Q: What does PET-OMAD-S (machine-learned potential) give for Ag2CdSnSSe3 (space group Cm)?
A: The cell volume per atom is 26.3 Å3/atom.

Q: What does the study of adsorption in HSE06 (starting from r2SCAN's structures) give for the (001) surface of MgCuGa (space group Amm2) (remark: on one of two sides that nearly tie)?
A: The chlorine adsorption energy calculated with the HSE06 hybrid functional is -1.562 eV.

Task: estimate the r2SCAN+rVV10 result for kyanite (Al2SiO5) (space group P-1).
Answer: theoretical largest gap near E_F 6.633 eV and theoretical energy gap between occupied and unoccupied states 6.633 eV
As measured, Al2SiO5 (P-1) has a band gap of 9.4 eV (kyanite, 300 K, normal-incidence specular reflectance).

Task: estimate the r²SCAN result for GdYScSbO7 (space group Imma).
Answer: one-dimensional r.m.s. amplitude of vibration of gadolinium atoms at 298 K 0.076 Å, one-dimensional r.m.s. amplitude of vibration of yttrium atoms at 298 K 0.081 Å, one-dimensional r.m.s. amplitude of vibration of scandium atoms at 298 K 0.062 Å, one-dimensional r.m.s. amplitude of vibration of antimony atoms at 298 K 0.050 Å and one-dimensional r.m.s. amplitude of vibration of oxygen atoms at 298 K 0.077 Å

Q: What does r2SCAN+rVV10 give for SnO2(110) covered by SrHCl(001)?
A: The separation work is 0.612 J/m2, the closest atomic contact across the interface is 2.57 Å and the interfacial dipole energy is -0.553 eV.

Task: estimate the r2SCAN+rVV10 result for LiYCdCl6 (space group P-31c).
Answer: closest Cd–Cl contact distance 2.63 Å, closest Li–Cl contact distance 2.63 Å and closest Y–Cl contact distance 2.64 Å

Q: What does r²SCAN give for Zn2GaPN4 (space group I-4)?
A: The maximum e_33 over all directions is 0.55 C m⁻², the maximum longitudinal piezoelectric strain constant is 1.9 pC/N, the highest shear-mode piezoelectric charge coefficient is 3.4 pC/N, the magnitude of the hydrostatic piezoelectric strain constant is 0.0 pC/N, the maximum longitudinal piezoelectric voltage coefficient is 20.7 mV m/N and the maximum k_t² is 0.9 %.

Q: What does r²SCAN give for the PaNi3 (0001) surface (space group P6_3/mmc) (non-spin-polarized)?
A: The surface energy per unit area is 1.47 J/m2.

Task: estimate the r2SCAN+rVV10 result for C15H12BrN3O (space group P-1).
Answer: formation enthalpy -0.02 eV/atom

Task: estimate the r²SCAN result for V5Mn4P4 (space group I4/m).
Answer: closest Mn–P contact distance 2.27 Å and closest V–P contact distance 2.41 Å

Task: estimate the GGA-PBEsol result for AlTe (space group Fm-3m) (+0.75% uniaxial strain parallel to [001]).
Answer: lowest Γ-point phonon frequency excluding acoustic modes (imaginary reported as negative) 134.1 cm^-1

Task: estimate the r²SCAN result for CaSO4 (space group P-6).
Answer: theoretical direct band gap 3.90 eV

Task: estimate the r2SCAN+rVV10 result for the (10-2) surface plane of Cu(CO)(HSO4) (space group P2_1/c).
Answer: surface energy per unit area 0.22 J/m2

Task: estimate the LDA result for rhombohedral MoS2 (strained +1.2% in shear between [1-100] and [0001]).
Answer: lowest Γ-point phonon frequency excluding acoustic modes (imaginary reported as negative) 290.9 cm^-1

Q: What does r2SCAN+rVV10 give for BaSr3S4 (space group P4/mmm) (at 600 K)?
A: The phonon thermal conductivity along the a axis is 3.5 W m-1 K-1, the b-direction phonon thermal conductivity k_ph is 3.5 W m-1 K-1 and the lattice thermal conductivity κ_l in the c direction is 2.5 W m-1 K-1.

Task: estimate the r²SCAN result for Y3PdIn3Si2 (space group P-62m).
Answer: plasma frequency 3.15 eV, √⟨v_F²⟩ 4.59 ×10⁵ m/s, bulk resistivity × electron mean free path 24.1 ×10⁻¹⁶ Ω m², smallest intraband plasma frequency 2.71 eV, largest principal plasma frequency 3.35 eV and ρ_0λ along the best axis 21.8 ×10⁻¹⁶ Ω m²

Task: estimate the r2SCAN+rVV10 result for Ba4Ta2O9(0001) covered by TlF(001).
Answer: separation work 0.748 J/m2, closest atomic contact across the interface 2.45 Å and interfacial dipole energy 2.39 eV

Q: What does PET-OMAD-S (machine-learned potential) give for SrCa2Zn2 (space group Cmmm) (remark: without LO-TO splitting)?
A: The ω_max(Γ) is 173 cm^-1.

Q: What does r2SCAN+rVV10 give for C7H12O6 (space group P21)?
A: The E_above_hull is 201 meV atom⁻¹, the E_coh per atom is 4.53 eV/atom and the calculated density is 1.58 g cm⁻³.

Task: estimate the HSE result for S-site P (P_S) in Ta2Ni3S8 (space group Pbam) (4g (0.01, 0.85, 0)).
Answer: (-/0) level relative to the valence band maximum 0.36 eV and (-/0) level's depth below the conduction band minimum 0.73 eV

Q: What does PET-MAD-S 1.6 (machine-learned potential) give for IrAsTe (space group P2_1/c)?
A: The cell volume per atom is 20.7 Å3/atom.

Q: What does r²SCAN give for Ta2Ga3Al (space group C2/m)?
A: The free-carrier plasma energy without interband screening is 3.39 eV, the minimum unscreened plasma energy over polarizations is 1.99 eV, the energy of the lowest-lying plasmon is 17.36 eV, the total solar absorptance of an opaque surface is 43 %, the T_lum (film thickness 10 nm) is 18 % and the bandwidth of hyperbolic dispersion is 0.00 eV.

Q: What does r2SCAN+U give for NaMnBO3 (space group C2/c)?
A: The theoretical direct band gap is 3.35 eV.

Task: estimate the r2SCAN+rVV10 result for Sr4InSnN2 (space group Amm2).
Answer: absorptive part of the interband relative permittivity at 0.5 eV 29, absorptive part of the interband relative permittivity at 0.75 eV 12, absorptive part of the interband relative permittivity at 1 eV 10, absorptive part of the interband relative permittivity at 1.25 eV 7.9, absorptive part of the interband relative permittivity at 1.5 eV 6.6 and absorptive part of the interband relative permittivity at 2 eV 7.1